[SevenNet-0 (machine-learned potential)] Ta-Co-Al-Bi compound Ta2Co2AlBi (I-42d): cell volume V (Z = 4) = 416.1 Å³
[SOGGA11] Ta-W-Mo compound Ta6W5Mo (Immm): conventional cell volume = 410.3 Å³, number of formula units Z = 2, volume per atom = 17.10 Å³